Calculated properties

[DFT-r2SCAN] Ba3AlO5 [I4/mcm, tetragonal]: largest atomic moment = 0.43 μB, magnetisation = 0.08 T, size of the spin polarisation at Fermi level = 100 %, lead of parallel spins over the best other order = 16 meV per magnetic atom
[DFT-r2SCAN] La3MoN5 [I4/mcm, tetragonal] (remark: has imaginary modes): electronic permittivity = 8.86, refractive index = 2.98, birefringence = 0.118, reflectance below the gap = 0.247, electronic polarisability = 24.4 Å³ per formula unit, highest polar longitudinal frequency = 842 cm-1
[DFT-r2SCAN] Ca3Ag2Si [P4/mmm, tetragonal], lattice fixed to that of Ca3Ag2Ga: density of states within about 0.2 eV of the Fermi level = 0.462 states/eV per atom, Drude plasma energy (mean over directions) = 5.399 eV, Drude plasma energy (in the basal plane) = 5.967 eV, Drude plasma energy (along c) = 4.028 eV, resistivity times mean free path, ρλ (mean over directions) = 13.68 10⁻¹⁶ Ω m², resistivity times mean free path, ρλ (in the basal plane) = 10.93 10⁻¹⁶ Ω m²
[DFT-r2SCAN] NiRh2 [P4/nmm, tetragonal]: resistivity times mean free path along worst axis = 7.94 ×10⁻¹⁶ Ω m², spin polarisation of current = -4 %
[DFT-r2SCAN] LiGe [I41/a], (110) surface, ending in Li over Ge: outer atoms move out from slab middle (Li) = -0.08 Å
[DFT-r2SCAN] SrYIn6 [P4/mmm, tetragonal]: colour CIELAB (L*) = 90, colour CIELAB (a*) = -1, colour CIELAB (b*) = 4, colour CIELAB (C*) = 4
[DFT-r2SCAN] Co6In2CN [Fm-3m] (remark: doubtful: the reference from which the result counts may be unsound): energy of mixing from Co3InN and Co3InC in the Pm-3m structure = -33.92 meV/atom
[DFT-r2SCAN] CuZn2GaTe4 [I-42m, tetragonal] (remark: signs depend on the cell's orientation): second-harmonic coefficient (d14) = 94.6 pm/V